PdSn4 in Ccce, no. 68 | r2SCAN | width of hyperbolic range 0.00 eV | mean interband ε2 from 800 to 2500 nm 70
MgAg2Ga in P4/mmm, no. 123 | r2SCAN | wavelength (dip in reflectance) 460 nm | reflectance (dip in reflectance) 59 %
6H-SiC in P6_3mc, no. 186 | PBEsol | lowest optical phonon at the zone centre (negative if imaginary) 139.4 cm⁻¹
YTiIr in P4/nmm, no. 129 | r2SCAN | permittivity at 633 nm (ε1) -2.4 | permittivity at 633 nm (ε2) 16
Mg6ZrO8 in Fm-3m, no. 225, Nb dopant on a Zr site | r²SCAN with HSE06 band edges (remark: The perfect crystal gains by a distortion that a defect or a carrier set off in another calculation, so it is probably unstable at 0 K, and these numbers are for the undistorted form) | unpaired electrons (charge +1) 0.00 | unpaired electrons (charge 0) 1 | unpaired electrons (charge -1) 2
Rb2TbErTe4 in P2/m, no. 10 | r²SCAN+rVV10 | electron mass (along b) 0.42 m_e | electron mass (at 3° from a) 0.44 m_e | electron mass (at 3° from the normal to the ab plane) 0.73 m_e
monoclinic HfO2 in P21/c, Sn on Hf's site next to a vacancy of O | HSE06 | binding energy (positive if they attract) (Sn_Hf(0) + v_O(+2) → Sn_Hf–v_O(+2)) 0.38 eV | binding energy (positive if they attract) (Sn_Hf(0) + v_O(0) → Sn_Hf–v_O(0)) 1.99 eV | binding energy (positive if they attract) (Sn_Hf(-1) + v_O(0) → Sn_Hf–v_O(-1)) 2.09 eV | binding energy (positive if they attract) (Sn_Hf(-2) + v_O(0) → Sn_Hf–v_O(-2)) 1.33 eV
Na2Te4O9 in P-1, no. 2 | r2SCAN | mean electron effective mass 1.40 electron masses
BiGaTeCl4 in I-4, no. 82, Ga 2p XPS peak, reference: gallium, in space group 64 | r2SCAN | binding energy from the valence band top 1116.98 eV | binding energy shift 0.58 eV | initial state part of the shift -1.17 eV | screening part of the shift 1.75 eV
(10-2) C14H20CoCuN4O12 surface in P-1, no. 2, outermost layer a half layer of H2O2, subsurface H | r²SCAN+rVV10 | surface energy 0.2 J/m²
Rh3PdPt4 in I4/mmm, no. 139 | r²SCAN with spin–orbit coupling | spin magnetisation 0.44 T
CuGa4AlTe8 in P-42m, no. 111 | r²SCAN+rVV10 and r²SCAN | largest longitudinal e 0.05 C/m² | largest longitudinal d 0.7 pC/N | largest shear d 1.7 pC/N | size of hydrostatic d 0.0 pC/N | largest longitudinal g 6.6 mV m/N | largest thickness coupling k2 0.0 %